{"formula": "RhAg2Zn5", "sg": "I4/mmm, No. 139", "xc": "r2SCAN meta-GGA", "E_above_hull [meV/atom]": 25, "E_coh [eV atom⁻¹]": 2.51, "density of states at the Fermi level [per eV per atom]": 0.27, "γ_bare [mJ/(mol K²)]": 5.04, "ρ [g/cc]": 9.24}
{"formula": "amorphous Si0.81La0.19O1.91", "xc": "r²SCAN+rVV10", "remark": "a learned potential made the glass", "vibrational entropy S_vib at room temperature [k_B per atom]": 1.92, "zero point energy E_ZP [meV/atom]": 96.0}
{"formula": "Ba3Rh2ZrO9", "sg": "P63/mmc", "xc": "r2SCAN meta-GGA", "constant-volume heat capacity at 50 K [J/(mol K)]": 64, "constant-volume heat capacity at 100 K [J/(mol K)]": 147, "constant-volume heat capacity at 200 K [J/(mol K)]": 255, "constant-volume heat capacity at 298 K [J/(mol K)]": 306, "constant-volume heat capacity at 600 K [J/(mol K)]": 354, "constant-volume heat capacity at 1000 K [J/(mol K)]": 366}
{"formula": "Co3Ni8", "sg": "C2/m", "xc": "r²SCAN, harmonic", "r²SCAN-calculated S_vib at 298 K [J/(mol K)]": 293, "r2SCAN wavenumber of the highest optical mode at Γ excluding the non-analytical term [cm^-1]": 285, "largest-magnitude imaginary frequency in the r2SCAN phonon spectrum (shown as negative, 0 if none) [cm^-1]": 0, "min ω_opt(Γ) (r2SCAN, < 0 if imaginary) [cm^-1]": 117, "average phonon frequency (r2SCAN) [cm^-1]": 211, "E_ZPE (r2SCAN) [meV/atom]": 39.2}
{"formula": "Sc6TiIn5", "sg": "Cmmm, No. 65", "xc": "r2SCAN meta-GGA", "E_above_hull [meV/atom]": 3, "E_coh [eV atom⁻¹]": 3.89, "density of states at the Fermi level [per eV per atom]": 0.56, "γ_bare [mJ/(mol K²)]": 16.0, "ρ [g/cc]": 5.57}
{"formula": "NbRu5", "sg": "Cmmm", "xc": "r2SCAN meta-GGA", "E_above_hull [meV/atom]": 76, "E_coh [eV atom⁻¹]": 6.37, "density of states at the Fermi level [per eV per atom]": 0.96, "γ_bare [mJ/(mol K²)]": 13.50, "ρ [g/cc]": 11.6}
{"formula": "cubic BaMoO3", "xc": "PBEsol+DMFT", "γ_el [mJ/(mol K²)]": 8.265}
{"formula": "TaMoMn4", "sg": "F-43m, No. 216", "xc": "r2SCAN meta-GGA", "E_above_hull [meV/atom]": 110, "E_coh [eV atom⁻¹]": 4.38, "density of states at the Fermi level [per eV per atom]": 1.03, "γ_bare [mJ/(mol K²)]": 14.58, "ρ [g/cc]": 9.77, "ΔE_f with SOC [eV atom⁻¹]": 0.036}
{"formula": "Ni2FeSe4", "sg": "C2/m, No. 12", "xc": "r2SCAN meta-GGA", "E_above_hull [meV/atom]": 48, "E_coh [eV atom⁻¹]": 3.78, "density of states at the Fermi level [per eV per atom]": 0.44, "γ_bare [mJ/(mol K²)]": 7.28, "ρ [g/cc]": 6.50}
{"formula": "Zr4AuGaN2", "sg": "P-6m2", "xc": "r2SCAN meta-GGA", "E_above_hull [meV/atom]": 93, "E_coh [eV atom⁻¹]": 6.06, "density of states at the Fermi level [per eV per atom]": 0.40, "γ_bare [mJ/(mol K²)]": 7.60, "ρ [g/cc]": 8.39, "ΔE_f with SOC [eV atom⁻¹]": -1.245}
{"formula": "ZnO", "sg": "F-43m", "xc": "PET-OMAD-S (machine-learned potential)", "mean linear expansion coefficient α at room temperature [10⁻⁶/K]": 3.554, "heat-capacity-weighted average of the mode Grüneisen parameters at room temperature": 0.537, "isobaric heat capacity C_p at room temperature [J/(mol K)]": 40.44, "entropy S at T = 298.15 K [J/(mol K)]": 45.60, "experimental value": "ZnO (P63mc): linear thermal expansion coefficient 3 10⁻⁶/K (ceramic, 298 K, 0.5% porosity), standard entropy 43.64 J/(mol K) (single crystal, 298.15 K, calorimetry); ZnO (hexagonal, P63mc): heat capacity 40.2 J/(mol K) (single crystal); ZnO (wurtzite, P63mc): Grüneisen parameter 0.806 (single crystal, 293 K, ultrasonic pulse)"}
{"formula": "RuRhPdPt", "sg": "P4mm, No. 99", "xc": "r2SCAN meta-GGA", "E_above_hull [meV/atom]": 15, "E_coh [eV atom⁻¹]": 5.40, "density of states at the Fermi level [per eV per atom]": 0.90, "γ_bare [mJ/(mol K²)]": 8.52, "ρ [g/cc]": 14.63, "ΔE_f with SOC [eV atom⁻¹]": -0.016}
{"formula": "HfFeNiSi2", "sg": "I-4m2", "case": "(100) surface, 3.7 Å film", "xc": "PBEsol+DMFT", "γ_el [mJ/(mol K²)]": 13.590}
{"formula": "LaCuZn", "sg": "Pnma, No. 62", "xc": "r2SCAN meta-GGA", "E_above_hull [meV/atom]": 7, "E_coh [eV atom⁻¹]": 3.39, "density of states at the Fermi level [per eV per atom]": 0.57, "γ_bare [mJ/(mol K²)]": 4.02, "ρ [g/cc]": 7.12}
{"formula": "LaSbSe", "sg": "P4/nmm, No. 129", "xc": "r²SCAN+rVV10", "E_coh [eV atom⁻¹]": 5.02, "density of states at the Fermi level [per eV per atom]": 0.08, "γ_bare [mJ/(mol K²)]": 0.60, "ρ [g/cc]": 6.75, "ΔE_f with SOC [eV atom⁻¹]": -1.777}
{"formula": "SrZnO2", "sg": "P3121, No. 152", "xc": "r2SCAN meta-GGA", "S_vib(50 K) [J/(mol K)]": 11.6, "S_vib(100 K) [J/(mol K)]": 33.6, "S_vib(200 K) [J/(mol K)]": 74.8, "S_vib(298 K) [J/(mol K)]": 106.4, "S_vib(600 K) [J/(mol K)]": 170.0, "S_vib(1000 K) [J/(mol K)]": 219.2}